DFT results

r2SCAN+rVV10 with HSE06 band edges run on Co2MnSi (110) deposited on LiBr (110), fit 2 (remark: this method failed a lab check: a barrier's change between two metals on one substrate) finished: electron barrier height = 2.73 eV, hole barrier height = 3.41 eV
r2SCAN+rVV10 with HSE06 band edges run on Sr-terminated SrHfO3 (010) with an Ir (001) overlayer finished: electron barrier height = 2.52 eV
r2SCAN+rVV10 with HSE06 band edges run on Sn (100) deposited on ThS2 (100) (remark: this method failed a lab check: a barrier's change between two metals on one substrate) finished: electron barrier height = -0.21 eV, hole barrier height = 1.85 eV
r2SCAN+rVV10 with HSE06 band edges run on P42/mnm TaO2(110) on F-43m InP(110) (remark: this method failed a lab check: a barrier's change between two metals on one substrate) finished: electron barrier height = 0.168 eV, hole barrier height = 1.21 eV
r2SCAN+rVV10 with HSE06 band edges run on LaScO3 (100) with a Ta (110) overlayer finished: electron barrier height = 1.46 eV
r2SCAN+rVV10 with HSE06 band edges run on Pnma NiSi(001) on P-3m1 Nd2O2S(0001) (remark: this method failed a lab check: a barrier's change between two metals on one substrate; 4f levels left out) finished: electron barrier height = 1.07 eV, hole barrier height = 2.82 eV
r2SCAN+rVV10 with HSE06 band edges run on Fm-3m Au(100) on Pmn21 Te2SO7(010) (remark: this method failed a lab check: a barrier's change between two metals on one substrate) finished: electron barrier height = 0.499 eV, hole barrier height = 4.33 eV
r2SCAN with HSE06 band edges run on film of RhSi on Si (111) (remark: this method failed a lab check: a barrier's change between two contacts on one III–V crystal; this method failed a lab check: a barrier's change between two nitrides or other such compounds on Si or Ge) finished: electron barrier height = 0.589 eV, hole barrier height = 0.530 eV; vs observed: RhSi on Si: Schottky barrier for electrons = 0.69 eV, Schottky barrier for holes = 0.33 eV (p-type)
r2SCAN+rVV10 with HSE06 band edges run on Au (110) deposited on RuIn3 (101) (remark: this method failed a lab check: a barrier's change between two metals on one substrate) finished: electron barrier height = 0.357 eV, hole barrier height = 0.202 eV
r2SCAN+rVV10 with HSE06 band edges run on Zr3Si (100) deposited on SrBi2Ta2O9 (100) (remark: this method failed a lab check: a barrier's change between two metals on one substrate) finished: electron barrier height = 0.81 eV, hole barrier height = 2.93 eV
r2SCAN+rVV10 with HSE06 band edges run on TaSi2 (10-10) deposited on CaBr2 (110) (remark: this method failed a lab check: a barrier's change between two metals on one substrate) finished: electron barrier height = 1.88 eV, hole barrier height = 4.01 eV
r2SCAN with HSE06 band edges run on film of Sc3Si5 on InP (001) (remark: this method failed a lab check: a barrier's change between two contacts on one III–V crystal; this method failed a lab check: a barrier's change between two nitrides or other such compounds on Si or Ge) finished: electron barrier height = -0.12 eV, hole barrier height = 1.45 eV